DFT results

1. Lu2WO6 (P2/c): r2SCAN Raman shift of the strongest line 840 1/cm, strongest Raman peak area as % of total spectral area 43, differential Raman cross section per unit volume of the strongest line 470 ×10⁻⁹ per cm per sr, combined scattering efficiency of all Raman-active modes 1100 ×10⁻⁹ per cm per sr, average electronic contribution to the dielectric constant 4.66